Computed values

orthorhombic AgNiBa4O8 in Cmmm; GGA-PBEsol; near-Fermi-level density of states (DOS, window half-width ≈ 0.4 eV): 0.750 states/eV per atom; spin polarization near the Fermi level: -19.31 %; highest spin magnetic moment among all atomic sites: 0.286 Bohr magnetons
triclinic ZnMg11Ba in P-1; r²SCAN; near-Fermi-level density of states (DOS, window half-width ≈ 0.4 eV): 0.427 states/eV per atom
tetragonal GaRhRuTa in I-4m2, Ge_{Ga} center, 1 of 8 replaced; BEEF-vdW; near-Fermi-level density of states (DOS, window half-width ≈ 0.4 eV): 0.345 states/eV per atom
Ti5O9 in P-1; r2SCAN+rVV10; near-Fermi-level density of states (DOS, window half-width ≈ 0.4 eV): 0.425 states/eV per atom; spin polarization near the Fermi level: 59.31 %; highest spin magnetic moment among all atomic sites: 0.458 Bohr magnetons
trigonal Pb3Pt3Se5Te in P3m1; r2SCAN+rVV10; near-Fermi-level density of states (DOS, window half-width ≈ 0.4 eV): 0.443 states/eV per atom
monoclinic TiZrHf2N2 in Pm, superlattice period 1 + 1; HSE; near-Fermi-level density of states (DOS, window half-width ≈ 0.4 eV): 0.523 states/eV per atom
orthorhombic NiHf2Si3 in Fmmm; GGA-PBEsol; near-Fermi-level density of states (DOS, window half-width ≈ 0.4 eV): 0.263 states/eV per atom
tetragonal AlMn2V in I4/mmm; r2SCAN+rVV10 (remark: doubtful); near-Fermi-level density of states (DOS, window half-width ≈ 0.4 eV): 0.433 states/eV per atom; spin polarization near the Fermi level: 16.62 %; highest spin magnetic moment among all atomic sites: 3.350 Bohr magnetons [measured: AlMn2V (L21, Fm-3m): ordered moment 1.5 μB (for Mn, 298 K, neutron powder diffraction)]